First-principles data

At the r2SCAN meta-GGA level, YZrRu2 (Fm-3m) shows a density of states at the Fermi level of 0.40 per eV per atom.
According to r2SCAN meta-GGA, TaAs (I41md) has a density of states at the Fermi level of 0.045 per eV per atom.
At the r2SCAN meta-GGA level, Ti3Nb3Sb2 (R32) shows a density of states at the Fermi level of 1.17 per eV per atom.
According to r2SCAN meta-GGA, Ir12RhCo3 (P4/mmm) has a density of states at the Fermi level of 0.85 per eV per atom.
According to r2SCAN meta-GGA, La6Ga2Ge (Immm) has a density of states at the Fermi level of 0.87 per eV per atom.
At the r2SCAN meta-GGA level, MnWAs2 (Pmn21) shows a density of states at the Fermi level of 0.27 per eV per atom.
According to r2SCAN meta-GGA, Sn2ZnPt2RhY3 (Amm2) has a density of states at the Fermi level of 0.69 per eV per atom.
At the r2SCAN meta-GGA level, SrScCu2 (P4/mmm) shows a density of states at the Fermi level of 0.91 per eV per atom.